Computed values

Within DFT (r2SCAN), an isolated Cu solute atom in rhombohedral Ti$_{9}$C$_{8}$ in R-3, rhombohedral is found to have a volume change per Cu solute atom of 9.0 Å³.
rhombohedral Rh$_{4}$Co in R-3m, rhombohedral was studied in PBEsol+DMFT, where its max. long-lived d moment (PM state) equals 1.033 μ_B, its maximum equal-time d-shell moment equals 1.766 μ_B and its effective mass enhancement equals 1.730.